- Al2 In1 N4 Sc1 [Pm]: PET-OMat-S (machine-learned potential) unit cell volume 101.8 Å³, number of formula units Z 1